Calculations on ZrSn2O6 (P42/mnm, tetragonal) (temperature: 300, mass of: Zr, mass: 27.0) with Boltzmann equation in PET-MAD, on a structure that the potential relaxed and DFT didn't, with Zr's mass set to 27 yield a coherence fraction κC/κL at 300 K (MLIP, BTE, one element's mass changed) of 2.00 %, a relative contribution of four-phonon processes to the scattering of heat-carrying modes at 300 K, from the Boltzmann transport equation with a machine-learned potential and one element's atomic mass modified of 4.0 %, a phonon MFP at 50% κL accumulation at 300 K from the MLIP-based BTE with the atomic mass of one element modified of 74.4 nm, an a-axis lattice thermal conductivity at 300 K (BTE, machine-learned potential, atomic mass of one element modified) of 23.50 W m⁻¹ K⁻¹, a κL along b at 300 K (BTE, MLIP, one element's mass modified) of 23.50 W m⁻¹ K⁻¹ and a phonon thermal conductivity in the c direction at 300 K from the Boltzmann transport equation using a machine-learned interatomic potential, with one element's mass altered of 24.24 W m⁻¹ K⁻¹.